{"formula": "NdPO4", "sg": "P6_222, hexagonal", "case": "600 K", "xc": "r2SCAN meta-GGA", "lattice thermal conductivity κL in the a direction [W/m·K]": 2.0, "lattice thermal conductivity along [010] [W/m·K]": 2.0, "c-axis phonon thermal conductivity kph [W/m·K]": 3.6}
{"formula": "K3FeO4", "sg": "Pnma, orthorhombic", "xc": "r2SCAN+U shifted to the HSE06 gap", "calculated onset energy in excess of the band gap Eg [eV]": 0.06, "optical absorption edge at 10 μm⁻¹ (direct transitions only) [eV]": 3.17, "coefficient of direct absorption for 589 nm light [per μm]": 0.91, "photovoltaic efficiency limit of a 0.5 μm film from direct optical transitions [%]": 18.1}
{"formula": "K2Mg5In3", "sg": "I4/mmm, tetragonal", "xc": "r2SCAN meta-GGA", "ε″ (interband, 0.5 eV)": 53, "ε″ (interband, 0.75 eV)": 18, "ε″ (interband, 1 eV)": 15, "ε″ (interband, 1.25 eV)": 25, "ε″ (interband, 1.5 eV)": 47, "ε″ (interband, 2 eV)": 23}
{"formula": "Rb2Mg3F8", "sg": "C2/m, monoclinic", "xc": "r2SCAN meta-GGA", "E(VB) − E(VB−1) [eV]": 0.00}
{"formula": "ZnRhTe", "sg": "F-43m", "xc": "vdW-DF2", "cell volume per atom [Å³/atom]": 22.2}
{"formula": "LaVO4", "sg": "P4/nbm, tetragonal", "case": "300 K", "xc": "r2SCAN meta-GGA", "κL [W/m·K]": 6.2, "lattice contribution to thermal conductivity in the isotopically pure limit [W/m·K]": 6.2, "phonon thermal conductivity for a grain size of 100 nm [W/m·K]": 4.7, "phononic thermal diffusivity [mm²/s]": 2.6, "CV per unit volume [MJ/(m³ K)]": 2.35, "anharmonic phonon linewidth as a percentage of phonon frequency (weighted by heat capacity)": 2.3}
{"formula": "IrPtZn4Si2", "sg": "P-6m2, hexagonal", "xc": "r2SCAN meta-GGA", "remark": "metallic, and in good metals electrons carry most of the heat", "Pugh's ductility index (B/G)": 2.58, "longitudinal sound velocity vL [km s⁻¹]": 4.94, "transverse elastic wave velocity vt [km s⁻¹]": 2.50, "average speed of sound [km s⁻¹]": 2.80, "T_Debye [K]": 339, "κ_min [W/m·K]": 0.92}
{"formula": "Ag3Sc3HfSe8", "sg": "R-3m", "xc": "HSE06 hybrid DFT", "calculated smallest valence-to-conduction band separation at the same k-point [eV]": 1.83, "calculated energy gap including spin-orbit interaction [eV]": 1.57, "calculated spin-orbit-corrected direct band-gap energy [eV]": 1.68}
{"formula": "Ba2PdPtO6", "sg": "P-3m1, trigonal", "xc": "r2SCAN meta-GGA", "r2SCAN Eg w/o SOC [eV]": 1.55}
{"formula": "Bi12MnO20", "sg": "C2, monoclinic", "xc": "r2SCAN+U and PBEsol+U", "remark": "signs depend on the cell's orientation", "piezoelectric charge constant (d34) [pC/N]": 43.1, "piezoelectric charge constant (d36) [pC/N]": 6.4}
{"formula": "Fddd TiSi2(001) on P-3m1 HfS2(0001)", "xc": "r2SCAN+rVV10", "minimum atom–atom distance between film and substrate [angstrom]": 2.55, "interface dipole barrier [eV]": -1.56}
{"formula": "Fe2BP3O12", "sg": "P63/m", "xc": "r2SCAN+U", "principal EFG component Vzz at the Fe site [×10²¹ V/m²]": 0.24, "asymmetry parameter of the electric field gradient at Fe": 0.00, "principal EFG component Vzz at the B site [×10²¹ V/m²]": 2.37, "asymmetry parameter of the electric field gradient at B": 0.00, "abs(CQ) for B [MHz]": 2.33, "position of the highest-frequency peak in the boron NQR spectrum [MHz]": 1.16}
{"formula": "Zn3V2TeO10", "sg": "P2_1/c, monoclinic", "xc": "r2SCAN meta-GGA", "average QTAIM charge of Zn [e]": 1.42, "average QTAIM charge of V [e]": 2.28, "average QTAIM charge of Te [e]": 2.43, "average QTAIM charge of O [e]": -1.13}
{"formula": "TiMn3Pt12", "sg": "P4/mmm", "xc": "r2SCAN meta-GGA", "site-resolved magnetic moment (Ti) [μB]": -0.05}
{"formula": "Li7Mg2", "sg": "P-31m", "xc": "phonons alone in r2SCAN, at 300 K", "electron λ_mfp (300 K, r2SCAN, any SOC correction applied) [nm]": 11.5, "electron-phonon resistivity ρe-ph at T = 300 K [micro-ohm cm]": 11.77}
{"formula": "CsLiPuS3", "sg": "P2_1/m, monoclinic", "xc": "r2SCAN+rVV10", "hull distance [meV per atom]": 6, "energy of cohesion [eV atom⁻¹]": 4.27, "ρ [g cm⁻³]": 4.77, "ΔHf (incl. SOC) [eV atom⁻¹]": -1.724}
{"formula": "Cs2SrU2O7", "sg": "I4/mmm, tetragonal", "xc": "r2SCAN+U", "cell volume per atom [Å³/atom]": 18.9}
{"formula": "Y2Ag2Te", "sg": "P-6m2, hexagonal", "xc": "HSE06 hybrid DFT", "E_form [eV atom⁻¹]": -0.68}
{"formula": "ternary skutterudite Rh2Ge3Se3", "case": "V_Ge, Wyckoff position 18f (0.01, 0.17, 0.84)", "xc": "r2SCAN with HSE06 band edges", "remark": "further charges may be stable", "0–0 transition energy for electron capture starting from charge state -1 [eV]": 0.65, "Franck-Condon shift dFC for capture of an electron by a center of charge -1 [eV]": 0.11, "mean energy of the phonons coupled to electron capture by a center of charge -1 [meV]": 22, "HR factor S, lower limit (e⁻ capture, charge state -1)": 4.8, "classical activation energy for non-radiative electron capture by a centre of charge -1 [eV]": 0.69, "PL peak position for radiative electron capture by the -1 charge state [eV]": 0.54}
{"formula": "C10H9AuBrNS", "sg": "P-1, triclinic", "xc": "r2SCAN+rVV10 shifted to the HSE06 gap", "optical absorption edge at 1 μm⁻¹ (direct transitions only) [eV]": 3.95, "calculated onset energy in excess of the band gap Eg [eV]": 0.04, "optical absorption edge at 10 μm⁻¹ (direct transitions only) [eV]": 4.23, "coefficient of direct absorption for 589 nm light [per μm]": 0.00, "photovoltaic efficiency limit of a 0.5 μm film from direct optical transitions [%]": 0.0}
{"formula": "AgAu3", "sg": "Cmmm, orthorhombic", "xc": "r2SCAN meta-GGA", "optical absorption per unit volume of a small spherical particle in water between 400 and 700 nm [μm²/μm³]": 35, "optical absorption per unit volume of a small spherical particle in water between 700 and 1350 nm [μm²/μm³]": 0.64}
{"formula": "Ce3UO8", "sg": "R-3m, rhombohedral", "xc": "r2SCAN+U", "cell volume per atom [Å³/atom]": 13.6}
{"formula": "K2NpPuSe4", "sg": "P2/m, monoclinic", "xc": "r2SCAN+rVV10", "K 3p PDOS per atom integrated over occupied states": 6.0, "potassium 3p band centre (filled states only, valence band top at zero) [eV]": -14.47, "Np 6d PDOS per atom integrated over occupied states": 1.9, "Np 5f PDOS per atom integrated over occupied states": 4.2, "neptunium 5f band centre (filled states only, valence band top at zero) [eV]": -0.73, "Pu 6d PDOS per atom integrated over occupied states": 2.0}
{"formula": "K3Cm(AsO4)2", "sg": "P21/m", "xc": "r2SCAN meta-GGA", "largest sphere-integrated spin magnetisation [μB]": 6.40}
{"formula": "Ge2Si (100)", "sg": "C2, monoclinic", "case": "8.3 Å film with H-terminated surfaces", "xc": "DFT (PBEsol)", "surface electron affinity (EA) [eV]": 3.45}
{"formula": "Bi2Mg4O9", "sg": "P-3c1, trigonal", "xc": "r2SCAN meta-GGA", "Pugh's ductility index (B/G)": 1.83, "longitudinal sound velocity vL [km s⁻¹]": 6.18, "transverse elastic wave velocity vt [km s⁻¹]": 3.48, "average speed of sound [km s⁻¹]": 3.87, "T_Debye [K]": 510, "κ_min [W/m·K]": 1.4}
{"formula": "TlScZr2Se6", "sg": "R-3, rhombohedral", "case": "start: r²SCAN, carriers: electrons", "xc": "G0W0@r2SCAN, with spin-orbit coupling where it matters, averaged at 300 K, over all directions", "mean effective mass of conduction electrons from one-shot GW [m₀]": 0.61}
{"formula": "Zr2Pd3Te10", "sg": "P-1, triclinic", "xc": "r2SCAN-L", "remark": "doubtful: the average over energy may be far from the value at the Fermi level itself, and can even change the other way", "density of states within about 0.4 eV of the Fermi energy [states/eV per atom]": 0.487}
{"formula": "MgNpTiO6", "sg": "P4_2nm, tetragonal", "xc": "r2SCAN meta-GGA", "magnetic moment [μB per atom]": 0.00}
{"formula": "NaCa2Si3O8(OH)", "sg": "P-1", "case": "Al on Si's site, site 2i at 0.15 0.55 0.78, in the growth that favours it most", "xc": "r2SCAN with HSE06 band edges", "defect formation energy at mid-gap [eV]": -0.13}
{"formula": "Sb0.75Bi0.25Te", "sg": "P-3m1, trigonal", "case": "disordered solid solution", "xc": "r2SCAN+rVV10", "cell volume per atom [Å³/atom]": 33.1}
{"formula": "Ca3Rh2Zn9", "sg": "Immm", "xc": "r2SCAN meta-GGA", "E_form [eV atom⁻¹]": -0.37}